Simulation summary

r²SCAN+rVV10 run on Cs2LiInBi2 (Ibam) finished: magnetic moment per atom = 0.00 μ_B/atom
r²SCAN run on HoCuAgIn (F-43m) (remark: 4f moments left out) finished: magnetic moment per atom = 0.00 μ_B/atom
r²SCAN run on PtCo3 (P63/mmc, no. 194) finished: magnetic moment per atom = 1.52 μ_B/atom
r²SCAN run on LiGe (I41/a, no. 88) finished: magnetic moment per atom = 0.00 μ_B/atom
r²SCAN run on Mg2PtSi (P63/mmc) finished: magnetic moment per atom = 0.00 μ_B/atom
r²SCAN run on KB3H (I4/mmm, no. 139) finished: magnetic moment per atom = 0.00 μ_B/atom
r²SCAN run on Zr2Fe (I4/mcm) finished: magnetic moment per atom = 0.52 μ_B/atom
GGA-PBE run on ferberite (FeWO4) (P2/c), -0.8% uniaxial strain along [001] finished: magnetic moment per atom = 0.67 μ_B/atom
r²SCAN+rVV10 run on ThPb (Fm-3m) finished: magnetic moment per atom = 0.00 μ_B/atom
r²SCAN+rVV10 run on KTlPb (Imma) finished: magnetic moment per atom = 0.00 μ_B/atom
HSE run on CuScTe2 (P63mc) finished: magnetic moment per atom = 0.00 μ_B/atom
r²SCAN run on ZrCrSi (Pnma) finished: magnetic moment per atom = 0.00 μ_B/atom
r²SCAN run on Bi2Ni2Ac (P4/nmm, no. 129) finished: magnetic moment per atom = 0.00 μ_B/atom
r²SCAN run on UOTe (P4/nmm, no. 129) finished: magnetic moment per atom = 0.67 μ_B/atom
r²SCAN run on Hf2LaCsO6 (Pmc21, no. 26) finished: magnetic moment per atom = 0.00 μ_B/atom
GGA-PBE run on LiCrC2N4 (C2/c, no. 15) finished: magnetic moment per atom = 0.00 μ_B/atom
r²SCAN run on SnMo2Ti2C3 (P3m1, no. 156) finished: magnetic moment per atom = 0.00 μ_B/atom
r²SCAN+U run on FeNiCs2O4 (Cmc21, no. 36) (remark: the magnetic order is undecided) finished: magnetic moment per atom = 0.25 μ_B/atom
rev-vdW-DF2 run on NbS2ICl (P-1, no. 2) finished: magnetic moment per atom = 0.00 μ_B/atom
r²SCAN+rVV10 run on TaBS (P-3m1, no. 164) finished: magnetic moment per atom = 0.00 μ_B/atom
r²SCAN run on CuLi2O3 (C2/m, no. 12) finished: magnetic moment per atom = 0.00 μ_B/atom
r²SCAN run on SrBi2O7B2 (P63, no. 173) finished: magnetic moment per atom = 0.00 μ_B/atom
optB86b-vdW run on Ba3O(OH)4 (P-3m1) finished: magnetic moment per atom = 0.00 μ_B/atom
GGA-PBE run on Cu2SiSe3 (Cc, no. 9) finished: magnetic moment per atom = 0.00 μ_B/atom
r²SCAN+U run on Ni2Cs7F11 (Cmmm, no. 65) finished: magnetic moment per atom = 0.00 μ_B/atom
r²SCAN+rVV10 run on SnZn3Cu2Pd2 (R-3m, no. 166) finished: magnetic moment per atom = 0.00 μ_B/atom
r²SCAN+rVV10 run on InPbSbSe3 (P3m1, no. 156) finished: magnetic moment per atom = 0.00 μ_B/atom
r²SCAN run on K2Zn(CO3)2 (R-3m) finished: magnetic moment per atom = 0.00 μ_B/atom
r²SCAN run on Cu2LaKSb2 (P-3m1, no. 164) finished: magnetic moment per atom = 0.00 μ_B/atom
r²SCANh run on Zn2Si2AsP3 (C2, no. 5) finished: magnetic moment per atom = 0.00 μ_B/atom
r²SCAN+rVV10 run on CuHgTaTe4 (I-4) finished: magnetic moment per atom = 0.00 μ_B/atom
HSE06+D3 run on HgHCO3 (P21/c) finished: magnetic moment per atom = 0.00 μ_B/atom